Q: What does PBE give for zinc-blende SeZn (space group F-43m)?
A: The volume of the conventional unit cell is 194.5 Å³ and the number of formula units Z is 4.

Q: What does r2SCAN give for Y2Pd4ZnSi3 (space group P-4m2)?
A: The volume of the conventional unit cell is 173.0 Å³ and the number of atoms in the cell is 10.

Task: estimate the EAM (force field) result for Ag3Ni2 (space group I4/mmm).
Answer: volume of the conventional unit cell (Z = 2) 150.0 Å³ and volume per atom 15.00 Å³

Task: estimate the SevenNet-l3i5 (machine-learned potential) result for InLaNb2O7 (space group I-4m2).
Answer: volume of the conventional unit cell 367.0 Å³ and number of formula units Z 2

Task: estimate the HSE12s result for CaGe2Ir (space group R-3m).
Answer: volume of the conventional unit cell (hexagonal axes, 12 atoms) 233.9 Å³

Q: What does r²SCAN+rVV10 give for La5In2Te2 (space group Cmce)?
A: The volume of the conventional unit cell is 1195 Å³, the number of atoms in the cell is 36 and the volume per atom is 33.19 Å³.

Q: What does r2SCAN give for AlMoSi (space group P3_212)?
A: The volume of the conventional unit cell is 127.4 Å³, the number of formula units Z is 3 and the volume per atom is 14.15 Å³.

Task: estimate the rev-vdW-DF2 result for CGePbSn (space group P3m1).
Answer: volume of the conventional unit cell (8 atoms) 185.0 Å³ and volume per atom 23.13 Å³

Task: estimate the PBEsol result for SeV (space group P6_3/mmc) (remark: not the ground state).
Answer: volume of the conventional unit cell 66.98 Å³ and number of atoms in the cell 4

Task: estimate the Stillinger-Weber (force field) result for HgSeTeZn (space group R3m).
Answer: volume of the conventional unit cell (hexagonal axes) 332.3 Å³, number of atoms in the cell 12 and volume per atom 27.69 Å³

Q: What does RPBE give for fcc Ir (space group Fm-3m)?
A: The volume of the conventional unit cell (4 atoms) is 58.85 Å³.

Q: What does PET-MAD-S 1.6 (machine-learned potential) give for TlNbSi2 (space group P63mc)?
A: The volume of the conventional unit cell (Z = 2) is 159.4 Å³ and the volume per atom is 19.93 Å³.

Q: What does HSE06 give for Cu2O5Sc2 (space group Pna2_1)?
A: The volume of the conventional unit cell is 403.9 Å³ and the number of atoms in the cell is 36.

Q: What does PBEsol give for HfZr (space group P-6m2)?
A: The volume of the conventional unit cell is 44.50 Å³, the number of formula units Z is 1 and the volume per atom is 22.25 Å³.

Task: estimate the r2SCAN result for CeSi (space group Pnma).
Answer: volume of the conventional unit cell (8 atoms) 195.6 Å³

Q: What does r2SCAN give for Be2K2Na4O5 (space group P4_2/mnm)?
A: The volume of the conventional unit cell is 348.9 Å³ and the number of formula units Z is 2.

Task: estimate the r2SCAN result for AuClI2Rb4 (space group Cmmm).
Answer: volume of the conventional unit cell 730.7 Å³ and number of atoms in the cell 16

Q: What does MACE-MPA-0 (machine-learned potential) give for Ba3O8Rh2Sr (space group P-3m1)?
A: The volume of the conventional unit cell is 254.2 Å³ and the number of formula units Z is 1.

Q: What does Stillinger-Weber (force field) give for ordered Hg0.5Zn0.5S (space group R3m)?
A: The volume of the conventional unit cell (hexagonal axes) is 535.9 Å³ and the number of atoms in the cell is 24.

Q: What does revPBE give for Tl (space group P63/mmc)?
A: The volume of the conventional unit cell (2 atoms) is 65.98 Å³.

Q: What does r²SCANh give for Mg3Zn12SiSe16 (space group I-4m2)?
A: The volume of the conventional unit cell is 1524 Å³ and the number of atoms in the cell is 64.

Task: estimate the r2SCAN result for cuprostibite (Cu2Sb).
Answer: volume of the conventional unit cell (6 atoms) 96.92 Å³

Task: estimate the GFN1-xTB (tight binding) result for ordered In0.5Ga0.5As (space group Cmmm).
Answer: volume of the conventional unit cell (48 atoms) 1276 Å³

Q: What does r2SCAN give for PbPd7 (space group Fm-3m)?
A: The volume of the conventional unit cell is 507.3 Å³ and the number of atoms in the cell is 32.